r2SCAN+rVV10 gives RbMgAcBr6 in P-31c a calculated VBM–CBM gap of 4.9 eV.
r2SCAN+rVV10 predicts that a-In0.37Hf0.25Ga0.2Zn0.18O1.54 (remark: a learned potential made the glass) has an ε∞ of 4.15 and a relative permittivity εr (static) of 17.1.
r2SCAN meta-GGA predicts that Sr2AgNpO6 in C2/m has a total magnetic moment per atom of 0.0 Bohr magnetons per atom.
DFT (PBEsol) gives MgSe in R3m a V/N of 26 Å3/atom.
PET-OMat-S (machine-learned potential) predicts that HfTiPt2W2 in Imm2 (on the lattice of HfTiNi2W2) has a softest optical mode frequency at q = 0 (negative if unstable) of -41.11 cm^-1.
r2SCAN meta-GGA gives Ta4NiAl in P4/mcc a volume-normalized absorption cross section of a small nanosphere in water (400–700 nm) of 12 μm²/μm³ and a volume-normalized absorption cross section of a small nanosphere in water (700–1350 nm) of 3.8 μm²/μm³.
r2SCAN meta-GGA gives BaRu2Sb2 in I4/mmm a softest optical mode frequency at q = 0 (negative if unstable) of 81.57 cm^-1, a ρph(300 K) in the ab plane of 41.56 μΩ-cm, a 300 K lattice-scattering resistivity along c of 23.79 μΩ-cm, an electron-phonon coupling constant λ of 0.269 and a mean free path of electrons at room temperature of 9.038 nm.
r2SCAN meta-GGA gives rhombohedral Al4C3 in R-3m (+2.4% [11-20] uniaxial strain) a softest optical mode frequency at q = 0 (negative if unstable) of 178.6 cm^-1, a mean phonon thermal conductivity κph at a temperature of 300 K of 23.65 W m-1 K-1, an in-plane (⊥ c) lattice thermal conductivity at room temperature of 23.70 W m-1 K-1, a lattice thermal conductivity κL along c at room temperature of 23.56 W m-1 K-1 and a directionally averaged lattice thermal conductivity at room temperature without isotope scattering of 23.69 W m-1 K-1.
HSE06 hybrid DFT predicts that Sc2ZnSb in Amm2 has a density of electronic states g(E) within roughly 0.2 eV on either side of the Fermi level of 0.518 states/eV per atom and an average electron speed at the Fermi level of 4.199 10⁵ m/s.
r2SCAN meta-GGA gives TaPd9Zn2 in P4/mmm an interband ε2 at 0.5 eV of 65, an interband ε2 at 0.75 eV of 42, an interband ε2 at 1 eV of 29, an interband ε2 at 1.25 eV of 26, an interband ε2 at 1.5 eV of 28 and an interband ε2 at 2 eV of 41.
r2SCAN meta-GGA predicts that BiGeF7 in P2_1 has a spontaneous polarization of 20.2 μC cm⁻², an upper limit of the energy barrier to polarisation reversal of 20.8 meV/atom, a potential-well depth of the polar phase (upper limit) of 20.8 meV/atom, an intrinsic coercive field Ec (upper bound) of 18.2 MV/cm and a nonpolar reference energy per atom above the polar state of 20.8 meV/atom.
r2SCAN meta-GGA gives HgTaPd in P4/nmm (with the lattice vectors of HgHfPd) a softest optical mode frequency at q = 0 (negative if unstable) of 28.76 cm^-1.
r2SCAN+rVV10 predicts that Rb2BaCd2Se4 in C2/m has an n-type DOS effective mass of 0.25 m_e, an effective conduction band density of states (300 K) of 3.2e+18 per cm³, an energy distance from the lowest conduction band to the next of 0.89 eV, a hole mass of 1.2 m_e, a hole density-of-states effective mass of 3.4 m_e and an effective density of states for holes at room temperature of 1.6e+20 per cm³.
r2SCAN meta-GGA predicts that Ca5AgO6(111) in C2/m (Ca2O2-terminated, with CaAgO2 beneath) has an outward shift δz of outer O atoms with respect to mid-slab of -0.03 Å and an outward shift δz of outer Ca atoms with respect to mid-slab of 0.02 Å.
r2SCAN+SOC predicts that K3FeV2O8 in P-3m1 has a spin part of the magnetisation of 0.29 T.
r2SCAN with HSE06 band edges predicts that Mg on Na's site in NaY(PO4)F in C2/m (in the growth that favours it most) has a defect formation energy at the valence band maximum (q = +1) of -2.56 eV, a defect formation energy at the valence band maximum (q = 0) of 3.87 eV and a defect formation energy at the valence band maximum (q = -1) of 10.74 eV.